DFT results

Crystal; Space group; System; Theory; Remark; Result
orthorhombic Ba2Sn3; Cmce; -; DFT (r2SCAN); -; "lightness in the CIE L*a*b* color space 78; a* value 2; yellowness (b*) -4; chroma (C*_ab) 4"
orthorhombic TiP2S6; Fdd2; -; r2SCAN+rVV10 and r2SCAN; -; "position of the strongest Raman peak 391 1/cm; percentage of the total Raman spectral area in the strongest line 22; scattering efficiency of the strongest Raman line 1700 ×10⁻⁹ per cm per sr; Raman efficiency (total) 7500 ×10⁻⁹ per cm per sr; average electronic contribution to the dielectric constant 5.89"
KIn2Br3; I4/mmm; -; r2SCAN+rVV10 shifted to the HSE06 gap; -; "real part of the refractive index at 589 nm with the electric field perpendicular to c 2.58; refractive index along the c axis at 589 nm 2.33"
LaAu2Si2; I4/mmm; -; PBEsol+SOC; -; "ħω_p,a 4.7 eV; ħω_p,c 4.7 eV"
rhombohedral La6TeO12; R-3; -; DFT (r2SCAN); -; "La-projected ⟨ω_ph⟩ 141 1/cm; Te-projected ⟨ω_ph⟩ 243 1/cm; O-projected ⟨ω_ph⟩ 372 1/cm"
BiSc4IrSb4I30; P1; Mg on Sc's site; the study of a defect (r2SCAN+rVV10, along one configuration coordinate); -; "total Huang-Rhys (HR) factor of the defect centre 13.1; width of the acceptor-related luminescence band at room temperature 0.26 eV"
monoclinic C9H8MgN2O6; Cc; -; r2SCAN+rVV10; -; CBM effective mass 20.00 m₀
hexagonal Ti4AuAsC2; P-6m2; lattice parameters set to Ti4AuAsN2 values; DFT (r2SCAN); -; "average nearest-neighbor distance 2.263 angstrom; mean C-site bond distance (CN = 6) 2.124 angstrom"
orthorhombic NiSeO4; Cmcm; temperature: 300 K; r2SCAN+U; -; "frequency ω at which the normalized cumulative κ_L of 100 nm grains reaches 50% 98 1/cm; frequency ω at which the normalized cumulative κ_L of 100 nm grains reaches 90% 210 1/cm"
orthorhombic Bi2SiO5(100)/cubic GaAs(110); -; -; r2SCAN+rVV10; -; closest atomic contact across the interface 1.88 angstrom
amorphous Fe0.57B0.2Nb0.13Co0.1; -; -; DFT (r2SCAN); a learned potential made the glass; "harmonic specific heat at 500 K 0.450 J g⁻¹ K⁻¹; harmonic specific heat at 600 K 0.458 J g⁻¹ K⁻¹"
monoclinic Al3CrO6; Pc; -; r2SCAN+U and HSE06; -; highest infrared-active longitudinal optical mode frequency 866 1/cm
monoclinic Y5Si4; P2_1/c; -; DFT (r2SCAN); -; "Y 4d electron count per atom (filled states) 2.1; Y 4d-band center vs. E_F (occupied states) -2.16 eV; Si 3p electron count per atom (filled states) 3.1; Si 3p-band center vs. E_F (occupied states) -2.30 eV"
rhombohedral Ca2Y4SO7; R3m; lattice parameters set to Ca2In4SO7 values; GW (G₀W₀@r2SCAN); -; theoretical direct gap E_g,dir 5.414 eV
monoclinic Ti4Nb3; P2_1/m; neutral missing Nb atom (site 1 of 3), supercell of 28 atoms; DFT (r2SCAN); -; "average nearest-neighbor outward relaxation at the defect site -0.072 angstrom; maximum host-atom displacement 0.480 angstrom"
SnGe4Te4Se; R3m; -; HSE06+D3; -; V/N 26.2 Å3/atom
tetragonal YZnNiGe2(100) surface; I-4m2; 4.0 Å slab; BEEF-vdW; -; electron work function 4.23 eV
vacancy-ordered double perovskite Rb2PdI6; -; -; r2SCAN+rVV10; -; density of states at the Fermi energy 0.16 per eV per atom
rhombohedral Y6UO12; R-3; positive charge carriers (holes); HSE06+SOC; The holes are so heavy that they may hop rather than move in bands, which the calculation assumes; "thermoelectric power at 900 K and a carrier density of 1e+18 cm⁻³ 856 uV/K; thermoelectric power at 900 K and a carrier density of 1e+19 cm⁻³ 658 uV/K; thermoelectric power at 900 K and a carrier density of 1e+20 cm⁻³ 459 uV/K; thermoelectric power at 900 K and a carrier density of 1e+21 cm⁻³ 260 uV/K"
orthorhombic MgZnHfO4; Imma; neutral Zn antisite on the Hf site, supercell of 28 atoms; SCAN+rVV10; -; "total magnetization of the cell 2 μ_B; largest local spin magnetic moment μ_spin 0.250 μ_B"
monoclinic Ba3SrCa2Te6; C2/m; electron transport; HSE06+SOC; -; "thermoelectric power at 600 K and a carrier density of 1e+18 cm⁻³ -572 uV/K; thermoelectric power at 600 K and a carrier density of 1e+19 cm⁻³ -374 uV/K; thermoelectric power at 600 K and a carrier density of 1e+20 cm⁻³ -187 uV/K; thermoelectric power at 600 K and a carrier density of 1e+21 cm⁻³ -55 uV/K"
2H-Ag; -; -; DFT (r2SCAN); -; resistivity–mean free path product along the worst axis 8.72 ×10⁻¹⁶ Ω m²
orthorhombic PrPd2Ga; Pnma; -; DFT (r2SCAN); -; "elastic stiffness C44 33.6 GPa; elastic stiffness C55 46.2 GPa; elastic stiffness C66 35.3 GPa"
monoclinic YBiTe3; P2_1/m; temperature: 600 K; r2SCAN+rVV10; -; "intragrain lattice thermal conductivity along a for a grain size of 100 nm 0.40 W/m-K; lattice thermal conductivity κ_L of an individual 100 nm crystallite along the b axis 0.83 W/m-K; intragrain lattice thermal conductivity along c for a grain size of 100 nm 0.42 W/m-K"